SbAlNP [R3m] | DFT-LDA | cell volume V (hexagonal axes, 12 atoms): 194.8 Å³ | volume per atom: 16.23 Å³
Ca₂PdWO₆ [P2₁/c] | r2SCAN meta-GGA | cell volume V: 244.0 Å³ | number of formula units Z: 2